DFT results

Task: estimate the HSE06+SOC result for holes in Mg₃Nb₂O₈ in C2/m.
Answer: thermopower at 900 K for a doping level of 1e+18 cm⁻³ 820 uV/K, thermopower at 900 K for a doping level of 1e+19 cm⁻³ 622 uV/K, thermopower at 900 K for a doping level of 1e+20 cm⁻³ 423 uV/K and thermopower at 900 K for a doping level of 1e+21 cm⁻³ 221 uV/K

Task: estimate the r²SCAN result for Ba₂Ca₄TiO₈ in I4/mmm.
Answer: E_f -3.0 eV atom⁻¹

Q: What does r²SCAN give for Cr3Ga in Pm-3n?
A: The colour parameter L* is 75, the redness (a*) is -2, the b* value is -1 and the chroma (C*_ab) is 2.

Q: What does r²SCAN give for the largely disordered Sr₃Mo/a-ZrO₂ interface, interfacial oxygen 2 nm⁻² (remark: a learned potential made the glass; this method failed its lab check)?
A: The effective work function (EWF) is 3.431 eV.

Q: What does r²SCAN give for Zr2SiSb3 in P21/m?
A: The hyperbolic bandwidth is 0.02 eV, the CIELAB chroma C*_ab is 1, the L* colour parameter is 77, the redness (a*) is -1, the b* (yellowness/blueness) is -1 and the minimum plasma energy over polarizations is 1.33 eV.

Q: What does r²SCAN give for Y₃Zn₃Si in Imm2?
A: The magnetic moment per atom is 0.1 Bohr magnetons per atom.

Q: What does r²SCAN+rVV10 give for ML SnSe supported on In (101)?
A: The work of adhesion W_adh for rigid separation is 0.538 J/m^2, the vertical distance between the monolayer and the surface is 3.122 Å, the contact work function is 3.947 eV and the vacuum level shift on adding the 2D layer is 0.028 eV.

Task: estimate the HSE06+MBD-FI (on r²SCAN+rVV10's structures) result for BiSnO₂Cl in I4mm (scheme: MBD-FI, parts: layers).
Answer: HSE06+MBD-FI exfoliation energy 19.6 meV/Å²